First-principles data

Q: What does DFT (r2SCAN) give for Ba3Cu3Sc4O12 (I4/mcm) (at 300 K)?
A: The cubic forces at classical thermal displacements percent of harmonic is 16, the four phonon percent of heat carrying phonons scattering is 13 and the tunnelling percent of conductivity is 25.

Q: What does r2SCAN+rVV10 give for amorphous Sn52Zn35W13 oxide (remark: a learned potential made the glass)?
A: The electronic dielectric constant is 4.29 and the static dielectric constant is 15.9.

Task: estimate the r2SCAN+rVV10 result for Fm-3m Ag(100) on Pm-3m KZnF3(100), fit 3.
Answer: shortest distance across 2.61 Å and interface dipole -0.207 eV

Task: estimate the DFT (PBEsol) result for cubic ordered Ga0.25Al0.75As (P-43m, #215) ((001) biaxial strain, ε = -1.5%).
Answer: lowest optical phonon at the zone centre (negative if imaginary) 76.13 cm⁻¹, mean lattice thermal conductivity at 300 K 41.12 W/(m K), lattice thermal conductivity across the c axis at 300 K 40.28 W/(m K), lattice thermal conductivity along the c axis at 300 K 42.79 W/(m K) and mean lattice thermal conductivity at 300 K with a single isotope of each element 41.52 W/(m K)

Task: estimate the r2SCAN+rVV10 with HSE06 band edges result for N on As's site in Sr3As4 (Fdd2) (site 16b at 0.09 0.33 0.48).
Answer: unpaired electrons (charge +1) 1 and unpaired electrons (charge 0) 0.00

Q: What does hybrid DFT (HSE06) give for interstitial H in amorphous Ta2O5 (mean over sites, Fermi level at the valence band's top, against H2 molecules) (remark: this method failed its lab check; a learned potential made the glass; the carrier often lies away from the defect)?
A: The formation energy (charge 0) is 0.82 eV.

Q: What does DFT (PBEsol) give for tetragonal InBN2 (I-42d, #122)?
A: The lowest optical phonon at the zone centre (negative if imaginary) is 179.9 cm⁻¹, the mean electronic relative permittivity is 7.040 and the long-wavelength refractive index (mean over directions) is 2.653.

Q: What does DFT (r2SCAN) give for orthorhombic Y3Gd5O12 (I212121, #24)?
A: The vibrational free energy (50 K) is 55 meV/atom, the vibrational free energy (100 K) is 54 meV/atom, the vibrational free energy (200 K) is 43 meV/atom, the vibrational free energy (298 K) is 25 meV/atom, the vibrational free energy (600 K) is -71 meV/atom and the vibrational free energy (1000 K) is -254 meV/atom.

Q: What does DFT (r2SCAN) give for monoclinic Y3NdS6 (P21/m, #11) (remark: without LO-TO splitting)?
A: The highest zone-center phonon is 349 cm-1.

Q: What does DFT (r2SCAN) give for monoclinic Sc3LaS6 (P21/m, #11)?
A: The highest phonon frequency is 392 cm-1, the highest longitudinal phonon frequency at gamma is 392 cm-1, the mean phonon frequency is 212 cm-1, the Debye temperature of the mean phonon frequency is 407 K, the widest phonon gap is 0 cm-1 and the zero point energy is 39.5 meV/atom.

Q: What does DFT (r2SCAN) give for orthorhombic Ir2Si (Pnma, #62)?
A: The elastic constant (C44) is 123 GPa, the elastic constant (C55) is 124 GPa and the elastic constant (C66) is 173 GPa.

Q: What does MS-B86bl give for B1 cadmium selenide ((001) biaxial strain, ε = +1%)?
A: The density of states within about 0.2 eV of the Fermi level is 0.264 states/eV per atom, the mean Fermi velocity is 3.496 10⁵ m/s, the energy relative to the unstrained cell is 1.263 meV/atom and the mean in-plane stress, positive in tension is 1.073 GPa.

Q: What does DFT (r2SCAN) give for BaRhPdSn2 (I-4m2)?
A: The mean Bader basin volume (Ba) is 27.2 Å³, the mean Bader basin volume (Rh) is 23.7 Å³, the mean Bader basin volume (Pd) is 22.9 Å³ and the mean Bader basin volume (Sn) is 25.7 Å³.

Task: estimate the DFT (r2SCAN) result for 1T-LiTiS2 (P-3m1).
Answer: field gradient's asymmetry (S) 0.00, quadrupole coupling size (S) 0.570 MHz and highest NQR line (S) 0.285 MHz

Task: estimate the Boltzmann equation in the hybrid HSE06 result for rhombohedral GaSc3O6 (R-3, #148).
Answer: share of the lattice thermal conductivity that is tunnelling between modes at 300 K by the Boltzmann equation in HSE06 6.55 %, ratio of the best direction's lattice thermal conductivity to the worst's at 300 K by the Boltzmann equation in HSE06 1.08, lattice thermal conductivity in HSE06 at 300 K in the worst direction 11.7 W/(m K), mean width of the phonons, as a share of their frequency, at 300 K by the Boltzmann equation in HSE06 1.59 % and mean lattice thermal conductivity at 300 K by the Boltzmann equation in HSE06 12.33 W/(m K)

Task: estimate the DFT (r2SCAN) result for Hf3Co2 (Immm).
Answer: states at Fermi level with spin-orbit coupling 0.95 per eV per atom and cohesive energy with spin-orbit coupling 5.63 eV/atom

Q: What does DFT (r2SCAN) give for cubic CuAgRb2F6 (Fm-3m, #225)?
A: The formation energy is -2.3 eV/atom.

Task: estimate the r2SCAN+rVV10 result for the (0001) surface of Bi2Sn5S8 (P-3m1).
Answer: surface energy 0.1 J/m2

Task: estimate the MACE-MPA-0 (machine-learned potential) result for tetragonal Ga2MgTe4 (I-42m, #121) (remark: without LO-TO splitting).
Answer: highest zone-center phonon 239 cm-1

Q: What does DFT (r2SCAN) give for Ti2TaB (Cmcm)?
A: The reflectance (450 nm) is 49 %, the reflectance (550 nm) is 56 %, the reflectance (633 nm) is 57 % and the reflectance (650 nm) is 57 %.

Q: What does DFT (r2SCAN) give for trigonal Ga2CaSi2 (P-3m1, #164)?
A: The volume is 21 Å³/atom.

Q: What does r2SCAN+rVV10 give for monoclinic CeK2I2Cl4 (C2/m, #12)?
A: The mean Bader charge (K) is 0.87 e, the mean Bader charge (Ce) is 2.08 e, the mean Bader charge (I) is -0.55 e and the mean Bader charge (Cl) is -0.68 e.

Q: What does DFT (r2SCAN) give for CsLi2(OH)3 (P21/m)?
A: The strongest infrared line is 423 cm-1, the strongest infrared line's intensity is 632 km/mol, the total infrared intensity is 3061 km/mol and the highest polar longitudinal frequency is 3822 cm-1.

Task: estimate the hybrid DFT (HSE06) result for a neutral Na monovacancy (VNa) in orthorhombic Ru2SrNaO6 (Pmc21, #26) (40 atoms per supercell).
Answer: largest spin moment on one atom 1.543 μB

Task: estimate the DFT (r2SCAN) result for trigonal KAg3MnC6N6 (P312, #149).
Answer: vibrational free energy (50 K) 81 meV/atom, vibrational free energy (100 K) 77 meV/atom, vibrational free energy (200 K) 59 meV/atom, vibrational free energy (298 K) 33 meV/atom, vibrational free energy (600 K) -84 meV/atom and vibrational free energy (1000 K) -292 meV/atom

Q: What does DFT (r2SCAN) give for Hf4Fe3Cu (P4/mmm) (remark: metallic, and in good metals electrons carry most of the heat)?
A: The bulk over shear modulus is 2.14, the longitudinal sound speed is 4.34 km/s, the transverse sound speed is 2.33 km/s, the mean sound speed is 2.60 km/s, the Debye temperature is 308 K and the minimum lattice thermal conductivity is 0.79 W/(m K).

Q: What does DFT (PBEsol) give for the monoclinic Al4RhIr (010) surface (C2/m, #12) (t_film = 7.1 Å)?
A: The density of states within about 0.2 eV of the Fermi level is 0.392 states/eV per atom.

Q: What does DFT (r2SCAN) give for Li3Tb3ZrS8 (R-3m)?
A: The nearest neighbours (Zr–S) is 2.59 Å, the nearest neighbours (Li–S) is 2.71 Å and the nearest neighbours (Tb–S) is 2.73 Å.

Task: estimate the RPBE result for tetragonal Al2CaSi2 (I4/mmm, #139) (remark: −1.26 eV on another face).
Answer: adsorption energy of O by RPBE -1.884 eV

Q: What does DFT (r2SCAN) give for orthorhombic Zn3Pt2Ba (Cmcm, #63)?
A: The mean Bader basin volume (Ba) is 26.5 Å³, the mean Bader basin volume (Pt) is 23.2 Å³ and the mean Bader basin volume (Zn) is 15.3 Å³.

Q: What does DFT (r2SCAN) give for triclinic AlCsSi3O8 (P-1, #2)?
A: The mean Bader charge (Cs) is 0.91 e, the mean Bader charge (Al) is 2.59 e, the mean Bader charge (Si) is 3.35 e and the mean Bader charge (O) is -1.69 e.

Q: What does DFT (r2SCAN) give for orthorhombic ReW2 (Cmmm, #65)?
A: The lowest optical phonon at the zone centre (negative if imaginary) is 90.49 cm⁻¹.